{"formula": "As2Bi2Sr", "sg": "R-3m, #166", "xc": "r2SCAN+rVV10", "real part of the dielectric constant at a wavelength of 633 nm": 10, "dielectric loss factor ε″ at 633 nm wavelength": 11}